First-principles data

We ran r²SCAN+rVV10 on Rb2TcCl4F2 in C2/m, No. 12 and found that its Tc quadrupolar coupling constant C_Q (absolute value) is 25.4 MHz, its highest Tc NQR frequency is 4.23 MHz, its principal EFG component V_zz at the Cl site is 14.7 ×10²¹ V/m², its asymmetry parameter η of the Cl EFG tensor is 0.13, its Cl quadrupolar coupling constant C_Q (absolute value) is 29.1 MHz and its highest Cl NQR frequency is 14.6 MHz. When chalcopyrite CuInSe2 in I-42d is calculated with DFT (r2SCAN), the In quadrupolar coupling constant C_Q (absolute value) is 6.24 MHz, the highest In NQR frequency is 1.04 MHz, the principal EFG component V_zz at the Se site is -15.2 ×10²¹ V/m² and the asymmetry parameter η of the Se EFG tensor is 0.53. When Hf2GeSb3 in P-4m2 is calculated with DFT (r2SCAN), the Ge quadrupolar coupling constant C_Q (absolute value) is 79.3 MHz and the highest Ge NQR frequency is 13.2 MHz. We ran DFT (r2SCAN) on TiCuAs2 in P4/nmm and found that its Cu quadrupolar coupling constant C_Q (absolute value) is 4.75 MHz and its highest Cu NQR frequency is 2.38 MHz. When Ba2Pd3GaSn4 in P-4m2 is calculated with DFT (r2SCAN), the Ga quadrupolar coupling constant C_Q (absolute value) is 20.2 MHz and the highest Ga NQR frequency is 10.1 MHz. We ran r²SCAN+rVV10 on CsBiBe2Cl8 in R-3, No. 148 and found that its Bi quadrupolar coupling constant C_Q (absolute value) is 4.12 MHz, its highest Bi NQR frequency is 0.687 MHz, its principal EFG component V_zz at the Be site is -0.40 ×10²¹ V/m², its asymmetry parameter η of the Be EFG tensor is 0.00, its Be quadrupolar coupling constant C_Q (absolute value) is 0.506 MHz and its highest Be NQR frequency is 0.253 MHz. When MgZr in P4/nmm, No. 129 is calculated with DFT (r2SCAN), the Zr quadrupolar coupling constant C_Q (absolute value) is 6.30 MHz and the highest Zr NQR frequency is 1.89 MHz. We ran DFT (r2SCAN) on Ba5Ge2As in I4/mcm, No. 140 and found that its As quadrupolar coupling constant C_Q (absolute value) is 32.5 MHz and its highest As NQR frequency is 16.3 MHz. We ran DFT (r2SCAN) on BaGdF5 in C2/c and found that its Gd quadrupolar coupling constant C_Q (absolute value) is 307 MHz and its highest Gd NQR frequency is 165 MHz. We ran DFT (r2SCAN) on Li2HgGeF8 in C2/m, No. 12 and found that its Ge quadrupolar coupling constant C_Q (absolute value) is 22.8 MHz and its highest Ge NQR frequency is 3.80 MHz. We ran r²SCAN+rVV10 on KNaRuCl6 in P-31c, No. 163 and found that its Na quadrupolar coupling constant C_Q (absolute value) is 1.05 MHz, its highest Na NQR frequency is 0.529 MHz, its principal EFG component V_zz at the Ru site is 21.5 ×10²¹ V/m², its asymmetry parameter η of the Ru EFG tensor is 0.05, its Ru quadrupolar coupling constant C_Q (absolute value) is 239 MHz and its highest Ru NQR frequency is 71.6 MHz. We ran DFT (r2SCAN) on BaBiO(AsO4) in P-1, No. 2 and found that its Bi quadrupolar coupling constant C_Q (absolute value) is 841 MHz, its highest Bi NQR frequency is 138 MHz, its principal EFG component V_zz at the As site is -3.94 ×10²¹ V/m², its asymmetry parameter η of the As EFG tensor is 0.93, its As quadrupolar coupling constant C_Q (absolute value) is 29.6 MHz and its highest As NQR frequency is 16.8 MHz.